SevenNet-0 (machine-learned potential) run on VMnAl2 (space group #123) finished: unit-cell volume (Z = 1) = 55.69 Å³, volume per atom = 13.92 Å³